Compound & Space group & Theory & Result \\
\hline
Zr2SeS & Imma & HSE06 & cell volume V (16 atoms) 305.0 Å³ \\
ZnPd2In & P4/mmm & rMS-RPBEl & cell volume V (4 atoms) 63.11 Å³ \\